[PET-OMat-S (machine-learned potential)] SbFeO3 (space group R3m): unit-cell volume (hexagonal axes, 15 atoms) = 206.7 Å³, volume per atom = 13.78 Å³
[r²SCAN] L12 Mn₃Ge: unit-cell volume (Z = 1) = 55.28 Å³
[r²SCAN] Mg2ZnCd3Se4Te2 (space group P1): unit-cell volume = 347.5 Å³, number of formula units Z = 1
[GGA-PBEsol] Ni1 Sn2 Zn1 (space group P3̄m1): unit-cell volume (Z = 1) = 74.72 Å³
[LDA] C3 Ge1 Pb4 (space group P3m1): unit-cell volume = 157.8 Å³, number of atoms in the cell = 8
[rVV10] C₆H₉BF₃NO (space group P2₁/c): unit-cell volume (84 atoms) = 747.1 Å³, volume per atom = 8.894 Å³
[PET-OMat-S (machine-learned potential)] Fe1 P2 Ta6 (space group P6̄2m): unit-cell volume (Z = 1) = 142.2 Å³, volume per atom = 15.80 Å³
[GGA-PBEsol] CdSn2O5 (space group Cmcm): unit-cell volume = 464.1 Å³, number of formula units Z = 4
[r²SCAN] Al2 As1 Ga1 P2 (space group Imm2): unit-cell volume = 254.3 Å³, number of formula units Z = 2
[SevenNet-l3i5 (machine-learned potential)] As3 Ga4 P1 (space group P4̄3m): unit-cell volume = 183.2 Å³, number of formula units Z = 1
[PET-MAD-S 1.6 (machine-learned potential)] rock-salt GeC (space group Fm3̄m): unit-cell volume (8 atoms) = 81.49 Å³, volume per atom = 10.19 Å³
[r2SCAN+U] Cu2 Mn3 O8 (space group R3m): unit-cell volume (hexagonal axes) = 413.0 Å³, number of formula units Z = 3
[r2SCAN+U+rVV10] Ni₃(PO₄)₂·8H₂O (space group C2/m): unit-cell volume (Z = 2) = 567.6 Å³
[PET-OMat-S (machine-learned potential)] MgVPCl (space group P4/mmm): unit-cell volume (Z = 1) = 71.31 Å³, volume per atom = 17.83 Å³
[r²SCAN] Mn3 N4 Ni1 (space group I4/mmm): unit-cell volume (16 atoms) = 143.5 Å³
[r2SCAN+U] Cr5 O14 Sr5 (space group R3̄m): unit-cell volume (hexagonal axes) = 905.8 Å³, number of formula units Z = 3, volume per atom = 12.58 Å³
[rigid-ion Morse (force field)] Al2 O3 (space group R3̄): unit-cell volume (hexagonal axes) = 258.8 Å³, number of atoms in the cell = 30, volume per atom = 8.627 Å³
[r²SCAN] F4 Se3 Te1 Y4 (space group Cm): unit-cell volume = 528.4 Å³, number of atoms in the cell = 24, volume per atom = 22.02 Å³
[HSE] Y4Zr (space group I4/m): unit-cell volume = 309.4 Å³, number of formula units Z = 2, volume per atom = 30.94 Å³
[r²SCAN] K3 O2 S2 V1 (space group P2₁/c): unit-cell volume = 761.3 Å³, number of atoms in the cell = 32, volume per atom = 23.79 Å³
[HSE] Li1 O2 V1 (space group I4₁/a): unit-cell volume = 284.5 Å³, number of atoms in the cell = 32
[GGA-PBEsol] Nb1 Se7 Ta1 Te1 (space group P1): unit-cell volume = 228.4 Å³, number of formula units Z = 1
[r2SCAN+U] Ni1 O2 (space group I4/m): unit-cell volume = 248.2 Å³, number of formula units Z = 8
[SevenNet-0 (machine-learned potential)] NbV3O8 (space group Pmmm): unit-cell volume (Z = 1) = 132.9 Å³